Simulation summary

At the r²SCAN level, a RuNbO$_{4}$(11$\bar{1}$) slab [No. 14] shows a r²SCAN adsorption energy E$_{ads}$ of molecularly adsorbed H$_{2}$ of -0.98 eV.